DFT results

We ran vdW-DF2 on Nb8AlGaGe2 (P422) and found that its conventional cell volume (12 atoms) is 218.5 Å³. We ran SG4 on ordered Cd0.8Hg0.2S0.8Se0.2 (R3m) and found that its conventional cell volume (hexagonal axes, 30 atoms) is 768.3 Å³.